Calculated properties

We ran r2SCAN with spin–orbit coupling on free carriers (electrons) in NaNbO2F2 (space group P2_1/c) and found that its thermopower S with 1e+18 carriers/cm³ at 900 K is -809 μV/K, its thermopower S with 1e+19 carriers/cm³ at 900 K is -611 μV/K, its thermopower S with 1e+20 carriers/cm³ at 900 K is -412 μV/K and its thermopower S with 1e+21 carriers/cm³ at 900 K is -212 μV/K.

When electrons in Bi2S3 (space group C2/m) is calculated with HSE06 with spin–orbit coupling, the thermopower S with 1e+18 carriers/cm³ at 900 K is -288 μV/K, the thermopower S with 1e+19 carriers/cm³ at 900 K is -298 μV/K and the thermopower S with 1e+20 carriers/cm³ at 900 K is -139 μV/K.

When p-type transport in AuN2Te (space group P-1) is calculated with HSE06 with spin–orbit coupling, the thermopower S with 1e+18 carriers/cm³ at 900 K is 533 μV/K, the thermopower S with 1e+19 carriers/cm³ at 900 K is 433 μV/K, the thermopower S with 1e+20 carriers/cm³ at 900 K is 237 μV/K and the thermopower S with 1e+21 carriers/cm³ at 900 K is 64 μV/K.

When electrons in BaSrNF (space group R3m) is calculated with r2SCAN with spin–orbit coupling, the thermopower S with 1e+18 carriers/cm³ at 900 K is -714 μV/K, the thermopower S with 1e+19 carriers/cm³ at 900 K is -516 μV/K, the thermopower S with 1e+20 carriers/cm³ at 900 K is -321 μV/K and the thermopower S with 1e+21 carriers/cm³ at 900 K is -147 μV/K.

When p-type transport in Ba3YB9O18 (space group P6_3/m) is calculated with HSE06 with spin–orbit coupling (remark: The holes are so heavy that they may hop rather than move in bands, which the calculation assumes), the thermopower S with 1e+18 carriers/cm³ at 900 K is 779 μV/K, the thermopower S with 1e+19 carriers/cm³ at 900 K is 580 μV/K, the thermopower S with 1e+20 carriers/cm³ at 900 K is 382 μV/K and the thermopower S with 1e+21 carriers/cm³ at 900 K is 181 μV/K.

When electrons in Mg2CdZnO4 (space group I-42m) is calculated with HSE06 with spin–orbit coupling, the thermopower S with 1e+18 carriers/cm³ at 900 K is -484 μV/K, the thermopower S with 1e+19 carriers/cm³ at 900 K is -289 μV/K and the thermopower S with 1e+20 carriers/cm³ at 900 K is -119 μV/K.

When free carriers (electrons) in Sc2WO6 (space group P321) is calculated with HSE06 with spin–orbit coupling, the thermopower S with 1e+18 carriers/cm³ at 900 K is -718 μV/K, the thermopower S with 1e+19 carriers/cm³ at 900 K is -520 μV/K, the thermopower S with 1e+20 carriers/cm³ at 900 K is -323 μV/K and the thermopower S with 1e+21 carriers/cm³ at 900 K is -139 μV/K.

We ran HSE06 hybrid DFT on free carriers (electrons) in beta-germanium diselenide (space group P2_1/c) and found that its thermopower S with 1e+18 carriers/cm³ at 900 K is -648 μV/K, its thermopower S with 1e+19 carriers/cm³ at 900 K is -449 μV/K, its thermopower S with 1e+20 carriers/cm³ at 900 K is -253 μV/K and its thermopower S with 1e+21 carriers/cm³ at 900 K is -77 μV/K.

When free carriers (electrons) in YMgIn (space group P-62m) is calculated with r2SCAN with spin–orbit coupling (remark: The undoped crystal's own electrons and holes change the coefficient by 10 μV/K or more up to 10²¹ per cm³ at 300 K, up to 10²¹ at 600 K and up to 10²¹ at 900 K, and the second set's often at heavier doping and lower temperature too. Those values hang on the overlap, and on giving electrons and holes the same relaxation time. r2SCAN can close a real gap. HSE06 gives these bands no gap), the thermopower S with 1e+18 carriers/cm³ at 900 K is -24 μV/K, the thermopower S with 1e+19 carriers/cm³ at 900 K is -24 μV/K, the thermopower S with 1e+20 carriers/cm³ at 900 K is -28 μV/K and the thermopower S with 1e+21 carriers/cm³ at 900 K is -45 μV/K.

When free carriers (electrons) in MgAgAs-type ErNiSb is calculated with r2SCAN with spin–orbit coupling (remark: The undoped crystal's own electrons and holes change the coefficient by 10 μV/K or more up to 10¹⁹ per cm³ at 600 K and up to 10²⁰ at 900 K, and the second set's often at heavier doping and lower temperature too. Those values, of which some even have their sign reversed, hang on the gap, and on giving electrons and holes the same relaxation time. In the DFT code and without spin-orbit coupling, HSE06 gives these bands a gap of 0.42 eV), the thermopower S with 1e+18 carriers/cm³ at 900 K is 22 μV/K, the thermopower S with 1e+19 carriers/cm³ at 900 K is -50 μV/K, the thermopower S with 1e+20 carriers/cm³ at 900 K is -287 μV/K and the thermopower S with 1e+21 carriers/cm³ at 900 K is -146 μV/K.

We ran r2SCAN with spin–orbit coupling on free carriers (electrons) in ThTi2O6 (thorium titanate) (space group C2/c) (remark: The electrons are so heavy that they may hop rather than move in bands, which the calculation assumes) and found that its thermopower S with 1e+18 carriers/cm³ at 900 K is -862 μV/K, its thermopower S with 1e+19 carriers/cm³ at 900 K is -664 μV/K, its thermopower S with 1e+20 carriers/cm³ at 900 K is -465 μV/K and its thermopower S with 1e+21 carriers/cm³ at 900 K is -268 μV/K.

When free carriers (electrons) in double perovskite NaLa2TaO6 is calculated with r2SCAN with spin–orbit coupling, the thermopower S with 1e+18 carriers/cm³ at 900 K is -795 μV/K, the thermopower S with 1e+19 carriers/cm³ at 900 K is -597 μV/K, the thermopower S with 1e+20 carriers/cm³ at 900 K is -398 μV/K and the thermopower S with 1e+21 carriers/cm³ at 900 K is -200 μV/K.

When electrons in NaInW2O8 (space group P2/c) is calculated with HSE06 with spin–orbit coupling (remark: The electrons are so heavy that they may hop rather than move in bands, which the calculation assumes), the thermopower S with 1e+18 carriers/cm³ at 900 K is -825 μV/K, the thermopower S with 1e+19 carriers/cm³ at 900 K is -626 μV/K, the thermopower S with 1e+20 carriers/cm³ at 900 K is -428 μV/K and the thermopower S with 1e+21 carriers/cm³ at 900 K is -226 μV/K.

We ran r2SCAN with spin–orbit coupling on p-type transport in Sr2P4O12·6H2O (space group P-1) (remark: The holes are so heavy that they may hop rather than move in bands, which the calculation assumes) and found that its thermopower S with 1e+18 carriers/cm³ at 900 K is 823 μV/K, its thermopower S with 1e+19 carriers/cm³ at 900 K is 625 μV/K, its thermopower S with 1e+20 carriers/cm³ at 900 K is 427 μV/K and its thermopower S with 1e+21 carriers/cm³ at 900 K is 230 μV/K.

When holes in ScRhSi2 (space group Pnma) is calculated with HSE06 with spin–orbit coupling, the thermopower S with 1e+18 carriers/cm³ at 900 K is 6 μV/K, the thermopower S with 1e+19 carriers/cm³ at 900 K is 6 μV/K, the thermopower S with 1e+20 carriers/cm³ at 900 K is 7 μV/K and the thermopower S with 1e+21 carriers/cm³ at 900 K is 11 μV/K.

We ran HSE06 with spin–orbit coupling on p-type transport in MgGaAlTe4 (space group I-4) and found that its thermopower S with 1e+18 carriers/cm³ at 900 K is 680 μV/K, its thermopower S with 1e+19 carriers/cm³ at 900 K is 483 μV/K, its thermopower S with 1e+20 carriers/cm³ at 900 K is 289 μV/K and its thermopower S with 1e+21 carriers/cm³ at 900 K is 119 μV/K.

When holes in La2AuAs2O (space group C2/m) is calculated with r2SCAN with spin–orbit coupling (remark: The undoped crystal's own electrons and holes change the coefficient by 10 μV/K or more up to 10¹⁹ per cm³ at 300 K, up to 10²⁰ at 600 K and up to 10²⁰ at 900 K, and the second set's often at heavier doping and lower temperature too. Those values, of which some even have their sign reversed, hang on the gap, and on giving electrons and holes the same relaxation time. r2SCAN usually makes a gap too narrow. HSE06 gives these bands a gap of 0.27 eV), the thermopower S with 1e+18 carriers/cm³ at 900 K is 1 μV/K, the thermopower S with 1e+19 carriers/cm³ at 900 K is 18 μV/K, the thermopower S with 1e+20 carriers/cm³ at 900 K is 117 μV/K and the thermopower S with 1e+21 carriers/cm³ at 900 K is 45 μV/K.

We ran HSE06 with spin–orbit coupling on p-type transport in CsLiSO3·2H2O (space group Cm) and found that its thermopower S with 1e+18 carriers/cm³ at 900 K is 806 μV/K, its thermopower S with 1e+19 carriers/cm³ at 900 K is 607 μV/K, its thermopower S with 1e+20 carriers/cm³ at 900 K is 408 μV/K and its thermopower S with 1e+21 carriers/cm³ at 900 K is 206 μV/K.

When p-type transport in Sb4SiTe7 (space group P-3m1) is calculated with HSE06 with spin–orbit coupling, the thermopower S with 1e+19 carriers/cm³ at 900 K is 146 μV/K, the thermopower S with 1e+20 carriers/cm³ at 900 K is 199 μV/K and the thermopower S with 1e+21 carriers/cm³ at 900 K is 62 μV/K.

We ran HSE06 with spin–orbit coupling on p-type transport in Bi3NbO7 (space group C222_1) and found that its thermopower S with 1e+18 carriers/cm³ at 900 K is 787 μV/K, its thermopower S with 1e+19 carriers/cm³ at 900 K is 588 μV/K, its thermopower S with 1e+20 carriers/cm³ at 900 K is 390 μV/K and its thermopower S with 1e+21 carriers/cm³ at 900 K is 192 μV/K.

We ran HSE06 with spin–orbit coupling on free carriers (electrons) in SrAl2(P2O7)2 (space group P-1) and found that its thermopower S with 1e+18 carriers/cm³ at 900 K is -578 μV/K, its thermopower S with 1e+19 carriers/cm³ at 900 K is -381 μV/K, its thermopower S with 1e+20 carriers/cm³ at 900 K is -194 μV/K and its thermopower S with 1e+21 carriers/cm³ at 900 K is -58 μV/K.

When free carriers (electrons) in Cs3AlGe2O7 (space group C2/c) is calculated with HSE06 with spin–orbit coupling, the thermopower S with 1e+18 carriers/cm³ at 900 K is -522 μV/K, the thermopower S with 1e+19 carriers/cm³ at 900 K is -326 μV/K and the thermopower S with 1e+20 carriers/cm³ at 900 K is -146 μV/K.

We ran HSE06 with spin–orbit coupling on free carriers (electrons) in MgSnF4 (space group P-1) and found that its thermopower S with 1e+18 carriers/cm³ at 900 K is -781 μV/K, its thermopower S with 1e+19 carriers/cm³ at 900 K is -583 μV/K, its thermopower S with 1e+20 carriers/cm³ at 900 K is -385 μV/K and its thermopower S with 1e+21 carriers/cm³ at 900 K is -189 μV/K.

When free carriers (electrons) in alpha-germanium monosulfide is calculated with r2SCAN with spin–orbit coupling, the thermopower S with 1e+18 carriers/cm³ at 900 K is -700 μV/K, the thermopower S with 1e+19 carriers/cm³ at 900 K is -504 μV/K, the thermopower S with 1e+20 carriers/cm³ at 900 K is -309 μV/K and the thermopower S with 1e+21 carriers/cm³ at 900 K is -131 μV/K.